Computed values

At the r2SCAN meta-GGA level, the lanthanum yttrium oxide La₃YO₆ (Ia-3) shows a volume of the conventional unit cell (80 atoms) of 1402 Å³.

At the r2SCAN meta-GGA level, La₂B₃C₂ (Cmmm) shows a volume of the conventional unit cell (Z = 2) of 198.0 Å³.

At the mBEEF level, MgBeGeTe₄ (I-4) shows a volume of the conventional unit cell (Z = 2) of 431.2 Å³.

At the PBE+D3(BJ) level, ReZrS₃Te (P3m1) shows a volume of the conventional unit cell (6 atoms) of 124.8 Å³.

At the rev-vdW-DF2 level, MoSeTe (P-3m1) shows a volume of the conventional unit cell of 137.2 Å³ and a number of atoms in the cell of 6.

According to r2SCAN meta-GGA, VZnGa intermetallic (P4/nmm) has a volume of the conventional unit cell of 87.84 Å³, a number of atoms in the cell of 6 and a volume per atom of 14.64 Å³.

According to r2SCAN meta-GGA, InSc5N6 (Cm) has a volume of the conventional unit cell of 328.7 Å³, a number of formula units Z of 2 and a volume per atom of 13.70 Å³.

According to r²SCAN+rVV10, Sr₃As₁₂P₂ (P2₁/c) has a volume of the conventional unit cell of 873.1 Å³ and a number of atoms in the cell of 34.